Task: estimate the HSE result for Zr on Sc's site in ZnSc2O4 (space group Fd-3m) (remark: further charges may be stable).
Answer: transition level above valence band (+1/0) 4.85 eV and transition level below conduction band (+1/0) 0.03 eV